First-principles data

r2SCAN+rVV10 gives NaPb2LaI8 (space group P2/m) an E_above_hull of 56 meV atom⁻¹, a crystal binding energy relative to isolated atoms of 3.08 eV/atom, a density of 5.11 g/cm³ and an E_form (SOC) of -1.095 eV/atom.
r²SCAN gives Mg2GaNbN4 (space group Pmn21) an E_above_hull of 60 meV atom⁻¹, a crystal binding energy relative to isolated atoms of 5.02 eV/atom and a density of 4.39 g/cm³.